First-principles data

According to r²SCAN, a (11-20)-oriented trigonal Au3In3BiSb2 surface (space group P3m1) (9.3-Å-thick slab) has a work function of 4.3 eV.

According to r²SCAN, monoclinic HfZrNiP (space group P2_1/m) has a mean Bader atomic volume of hafnium of 14.5 Å^3, a mean Bader atomic volume of zirconium of 14.3 Å^3, a mean Bader atomic volume of nickel of 17.1 Å^3 and a mean Bader atomic volume of phosphorus of 19.6 Å^3.

According to PET-OMat-S (machine-learned potential), orthorhombic Rh2B (space group Pnnm) has an isotropic shear modulus μ (Hill approximation) of 63.16 GPa, a Hill-averaged Young's modulus of 173.2 GPa, a ν (Hill average) of 0.371, an aggregate compressional wave velocity V_P of 5.581 km s⁻¹, a polycrystalline transverse sound velocity of 2.525 km s⁻¹ and a θ_D from the mean sound velocity of 369.2 K.

At the r²SCAN level, HfNiSi (space group Pnma) shows a calculated band gap including spin-orbit coupling of 0.00 eV.

According to r²SCAN+rVV10, monoclinic Tl2HgBr8 (space group C2/m) has an electron mass parallel to the a-axis of 0.28 m_e, a conduction-band effective mass along b of 0.38 m_e and a conduction-band effective mass normal to the (001) plane of 0.62 m_e.

At the r²SCAN level, cubic TiNi4Zn (space group F-43m) shows a real part ε_1 of the complex permittivity for 633 nm light of -3.4 and an imaginary permittivity ε″ at 633 nm of 21.

According to r²SCAN, amorphous Ge32Si10P14Te44 (remark: a learned potential made the glass) has a zero-frequency dielectric constant of 23.8.

According to HSEsol, rhombohedral Cs2RbMg3H9 (space group R-3m) has an average volume per atom of 16 Å3/atom.

According to r²SCAN+rVV10, triclinic InPS4 (space group P-1) has a formation energy relative to the convex hull of 32 meV/atom, an atomization energy per atom of 3.54 eV/atom and a density of 3.27 g/cm^3. Experiment gives InPS4 (tetragonal, I-4) a density of 3.177 g/cm³ (calculated from X-ray cell).

At the r²SCAN+rVV10+SOC level, orthorhombic CaLaIrRuSn2 (space group Pmm2) shows a density of states within about 0.4 eV of the Fermi energy of 0.543 states/eV per atom and a mixing enthalpy with respect to P4mm CaLaRu2Sn2 and P4mm CaLaIr2Sn2 of -12.80 meV/atom.

According to r²SCAN+rVV10, SrBi2S4 (space group Pnma) has a V_zz(Sr) of 1.31 ×10²¹ V/m², an asymmetry parameter of the electric field gradient at Sr of 0.89, a magnitude of the Sr quadrupole coupling constant of 9.68 MHz and a Sr NQR frequency ν_NQR (highest line) of 1.50 MHz.

According to r²SCAN, orthorhombic TaNiAs2 (space group Pnma) has a density of states at the Fermi level with spin-orbit coupling of 0.32 per eV per atom.

According to GGA-PBEsol, YCuMnGe2 (space group I-4m2) (remark: without LO-TO splitting) has a highest-frequency Γ mode without LO–TO splitting of 270 cm-1.

At the CHGNet 0.3.0 (machine-learned potential) level, trigonal In4N2PSb (space group P3m1) ((0001) in-plane biaxial strain of -3%, no out-of-plane cell relaxation) (remark: doubtful: it relaxed to a cell whose proportions differ from the given one's by over 8%; without LO-TO splitting) shows a highest-frequency Γ mode without LO–TO splitting of 399 cm-1.

At the HSE level, trigonal Zn4GeTe5 (space group P3m1) shows a calculated min. direct gap of 1.88 eV.

According to MVS, Mn2SnSe4 (space group I-42m) has a net spin moment of 0.0 Bohr magnetons per atom.

According to r²SCAN, orthorhombic Y3Ir2Ga7 (space group Cmmm) has a ΔH_f of -0.8 eV/atom.

According to r²SCANh, rhombohedral In7Ga6SbP14 (space group R3) has a density of 4.51 g/cm^3.

At the r²SCAN level, a randomly mixed alloy of Ba0.875Sr0.125Cu2O2 (space group I4_1/amd) shows a mixing energy of 0.9 meV/atom, an interaction parameter of mixing Ω_mix of 0.039 eV per shared site, a density of 5.94 g/cm^3 and a deviation from Vegard's law, (V − V_Vegard)/V_Vegard of 0.0 %.

According to HSE, orthorhombic Pt3Fe2Ni2 (space group Imm2) (under 15 GPa) has a net spin moment of 1.3 Bohr magnetons per atom.

At the r²SCAN level, tetragonal La3Cu2 (space group P4/mbm) shows an unscreened free-carrier plasma energy ħω_p of 3.03 eV, a minimum Drude plasma frequency over polarization directions of 2.88 eV, a lowest plasmon energy ħω_pl of 10.93 eV, a quasi-static Q_LSPR (−ε_1/ε_2) at 633 nm of 0.84, an opaque-surface solar absorptance α_sol of 31 % and a luminous transmittance T_lum for a 10 nm thin film of 32 %.

At the r²SCAN level, hexagonal CeCu3B2 (space group P6/mmm) shows a density of states within about 0.2 eV of the Fermi energy of 0.966 states/eV per atom.

According to r²SCAN, orthorhombic CaPtP (space group Pmc2_1) has a density of 7.47 g/cm^3.

According to r²SCAN, trigonal HfTaSnC (space group P-3m1) has a bare plasma frequency ω_pl of 4.81 eV, a v_F,rms of 6.69 ×10⁵ m/s, a ρ_0λ product of 15.3 ×10⁻¹⁶ Ω m², an ω_p,min of 2.44 eV, a highest plasma frequency ω_p in any direction of 5.63 eV and a ρλ along the most favorable axis of 11.4 ×10⁻¹⁶ Ω m².